| formula | space group | case | theory | remark | result |
|---|---|---|---|---|---|
| HfAu6Ga | P4/mmm | - | LDA | - | density of states within about 0.2 eV of the Fermi level 0.413 states/eV per atom |
| orthorhombic CoSi2 | Pnnm | - | PBEsol | - | density of states within about 0.2 eV of the Fermi level 0.406 states/eV per atom; energy relative to the I4/mcm structure 168.1 meV/atom |
| trigonal Pb2AlYMg | P3m1 | - | LDA | - | density of states within about 0.2 eV of the Fermi level 0.204 states/eV per atom; shear modulus (Hill average) 27.71 GPa; Young's modulus (Hill average) 71.45 GPa; elastic constant C11 94.64 GPa; elastic constant C12 40.00 GPa; elastic constant C13 37.19 GPa |
| tetragonal SnPt8 | I4/mmm | (1 0 0) surface, 8.4 Å thick | optB88-vdW | doubtful | density of states within about 0.2 eV of the Fermi level 1.208 states/eV per atom |
| rhombohedral SbBPAs | R3m | - | rev-vdW-DF2 | - | density of states within about 0.2 eV of the Fermi level 0.237 states/eV per atom; mean Fermi velocity 12.44 10⁵ m/s |
| rocksalt HgO | Fm-3m | - | r2SCAN-L | - | density of states within about 0.2 eV of the Fermi level 0.401 states/eV per atom; mean Fermi velocity 2.887 10⁵ m/s |
| tetragonal ZnAuPd | I4mm | (001) plane strained biaxially by +0.75% | MS-PBEl | - | density of states within about 0.2 eV of the Fermi level 0.286 states/eV per atom; mean Fermi velocity 9.096 10⁵ m/s; energy relative to the unstrained cell 0.624 meV/atom; mean in-plane stress, positive in tension 0.982 GPa |
| Sr2IrRhZn4 | Amm2 | +3.38% shear strain between [001] and [100] | r2SCAN | - | density of states within about 0.2 eV of the Fermi level 0.479 states/eV per atom; energy relative to the unstrained cell 1.187 meV/atom; shear stress 0.530 GPa |
| trigonal In3AgLa2 | P3m1 | at 4.5 GPa | r2SCAN+SOC | - | density of states within about 0.2 eV of the Fermi level 0.160 states/eV per atom |
| cubic NiV | Pm-3m | - | HSE12 | - | density of states within about 0.2 eV of the Fermi level 0.323 states/eV per atom; spin polarisation near the Fermi level 99.98 %; largest spin moment on one atom 1.809 μB |
| orthorhombic ordered Ge0.5Si3.5C | Imm2 | +1.5% shear, axes [010] and [001] | GFN1-xTB (tight binding) | - | density of states within about 0.2 eV of the Fermi level 0.064 states/eV per atom |
| B2 RuV | - | uniaxial strain ∥ [111]: +1.2% | WC | - | density of states within about 0.2 eV of the Fermi level 1.677 states/eV per atom; mean Fermi velocity 2.991 10⁵ m/s |
| tetragonal Al4Zn3Sr2Si | P-4m2 | - | r2SCAN | - | density of states within about 0.2 eV of the Fermi level 0.287 states/eV per atom |
| trigonal In4N3Sb | P3m1 | in the unit cell of In4N3As | BEEF-vdW | - | density of states within about 0.2 eV of the Fermi level 0.237 states/eV per atom |
| RuB | P-6m2 | at 6 GPa | SOGGA | - | density of states within about 0.2 eV of the Fermi level 0.255 states/eV per atom; mean Fermi velocity 6.993 10⁵ m/s |
| Au2AgZn | P4/mmm | (110) surface, 6.3 Å film | r2SCAN | doubtful | density of states within about 0.2 eV of the Fermi level 0.288 states/eV per atom |
| cubic CuCo7 | Fm-3m | - | PBEsol+SOC | - | density of states within about 0.2 eV of the Fermi level 1.280 states/eV per atom; largest spin moment on one atom 1.634 μB; largest orbital moment on one atom, in size 0.077 μB |
| monoclinic Cu2Te2S | C2/m | in the unit cell of Ag2Te2S | optB86b-vdW | doubtful: a control may not isolate what it is meant to, or may not be quite as described | density of states within about 0.2 eV of the Fermi level 0.585 states/eV per atom |
| orthorhombic Ag2Pt5Pd | Immm | - | HSE06 | - | density of states within about 0.2 eV of the Fermi level 0.677 states/eV per atom |
| C15 Ni2Sc | - | at 10 GPa | PBEsol | - | density of states within about 0.2 eV of the Fermi level 0.652 states/eV per atom |
| orthorhombic Al3CuTi2 | Cmmm | - | HISS | - | density of states within about 0.2 eV of the Fermi level 0.258 states/eV per atom |
| tetragonal Ni2PtFeMn2 | P4mm | - | HSE06 | doubtful: the run may have ended in a false, metastable or unconverged electronic or spin state | density of states within about 0.2 eV of the Fermi level 0.264 states/eV per atom; spin polarisation near the Fermi level -20.29 %; largest spin moment on one atom 4.165 μB |
| SrAuGe3 | I4mm | - | r2SCAN+rVV10 | - | density of states within about 0.2 eV of the Fermi level 0.227 states/eV per atom |
| Cr3Si-type V3Ge | - | - | PBEsol | - | density of states within about 0.2 eV of the Fermi level 1.556 states/eV per atom |